Computed values

dipotassium diselenide (space group No. 64) by DFT-PBEsol -> minimum optical phonon frequency ω_min at the Γ point (imaginary modes negative) 44.53 cm⁻¹, average high-frequency dielectric constant 3.907, static refractive index n(0) averaged over directions 1.977
ordered HgS0.5Te0.5 (space group No. 122), same cell size and shape as Cd2STe by PET-OMAD-S (machine-learned potential) -> minimum optical phonon frequency ω_min at the Γ point (imaginary modes negative) 13.71 cm⁻¹
HfSn2S6 (space group R-3), at 2 GPa by r2SCAN+D3(BJ) -> minimum optical phonon frequency ω_min at the Γ point (imaginary modes negative) 36.07 cm⁻¹
TiNiSi (space group No. 189) by DFT-PBEsol -> minimum optical phonon frequency ω_min at the Γ point (imaginary modes negative) 138.7 cm⁻¹
NaCa2BiO (space group No. 123) by DFT-PBEsol -> minimum optical phonon frequency ω_min at the Γ point (imaginary modes negative) 106.9 cm⁻¹
Mg2NiAu (space group Fm-3m) by PET-OMat-S (machine-learned potential) -> minimum optical phonon frequency ω_min at the Γ point (imaginary modes negative) 91.56 cm⁻¹
CsCl-type nickel monoaluminide, +4.5% shear, axes [001] and [110] by PET-OMAD-S (machine-learned potential) -> minimum optical phonon frequency ω_min at the Γ point (imaginary modes negative) 267.4 cm⁻¹
infinite-layer CaCuO2, +1% biaxial strain parallel to (100) by SOGGA -> minimum optical phonon frequency ω_min at the Γ point (imaginary modes negative) 109.2 cm⁻¹
matlockite-type BaFCl, +2.4% shear, axes [001] and [110] by r2SCAN+D4 -> minimum optical phonon frequency ω_min at the Γ point (imaginary modes negative) 82.38 cm⁻¹, average high-frequency dielectric constant 2.828, static refractive index n(0) averaged over directions 1.682; vs observed: unstrained BaFCl (tetragonal, P4/nmm): refractive index 1.64 (at 589 nm)
ZnAu2Al (space group No. 123) by hybrid DFT (HSE06) -> minimum optical phonon frequency ω_min at the Γ point (imaginary modes negative) 18.60 cm⁻¹
RuCo5 (space group No. 65) by DFT-PBEsol -> minimum optical phonon frequency ω_min at the Γ point (imaginary modes negative) 166.4 cm⁻¹
diindium pentatelluride (space group No. 12), under uniaxial strain of +2.25% in the [010] direction, other dimensions fixed by r2SCAN+D3(BJ) -> minimum optical phonon frequency ω_min at the Γ point (imaginary modes negative) 10.86 cm⁻¹
Cu3N (space group Pm-3m) by DFT-PBEsol -> minimum optical phonon frequency ω_min at the Γ point (imaginary modes negative) 89.11 cm⁻¹
YNiHgGe2 (space group I-4m2) by DFT (r2SCAN) -> minimum optical phonon frequency ω_min at the Γ point (imaginary modes negative) 15.96 cm⁻¹
Pd3AgCu2 (space group No. 164) by DFT (r2SCAN) -> minimum optical phonon frequency ω_min at the Γ point (imaginary modes negative) 49.75 cm⁻¹
half-Heusler HfCoBi by PET-OMat-S (machine-learned potential) -> minimum optical phonon frequency ω_min at the Γ point (imaginary modes negative) 143.7 cm⁻¹, κl,avg (300 K) 18.31 W/(m K), direction-averaged lattice contribution to the thermal conductivity at room temperature with every element isotopically pure 18.40 W/(m K)
LiCuS (space group No. 216) by SG4 -> minimum optical phonon frequency ω_min at the Γ point (imaginary modes negative) 173.7 cm⁻¹, optical anisotropy Δn (ne − no) 0.000
Ti2Sn3S7Se3 (space group No. 156), +0.75% strain applied along the [11-20] axis by rVV10 -> minimum optical phonon frequency ω_min at the Γ point (imaginary modes negative) 15.18 cm⁻¹
ordered Mg0.5Hg0.5S (space group No. 115), -3% strain applied along the [100] axis by PET-OMAD-S (machine-learned potential) -> minimum optical phonon frequency ω_min at the Γ point (imaginary modes negative) 48.26 cm⁻¹
Fe2PbO4 spinel by SevenNet-0 (machine-learned potential) (remark: not the ground state) -> minimum optical phonon frequency ω_min at the Γ point (imaginary modes negative) 78.40 cm⁻¹
Rb2AsCl5 (space group No. 107) by DFT (r2SCAN) -> minimum optical phonon frequency ω_min at the Γ point (imaginary modes negative) 38.81 cm⁻¹, average high-frequency dielectric constant 2.837, static refractive index n(0) averaged over directions 1.684, optical anisotropy Δn (ne − no) -0.158
Li3YP2 (space group No. 164) by PET-OMAD-S (machine-learned potential) -> minimum optical phonon frequency ω_min at the Γ point (imaginary modes negative) 169.4 cm⁻¹
MgHgSeTe (space group No. 160) by PET-OMAD-S (machine-learned potential) -> minimum optical phonon frequency ω_min at the Γ point (imaginary modes negative) 20.78 cm⁻¹
GeAs4STe6 (space group P-3m1), on the lattice of GeSb4STe6 by r2SCAN+rVV10 -> minimum optical phonon frequency ω_min at the Γ point (imaginary modes negative) -117.3 cm⁻¹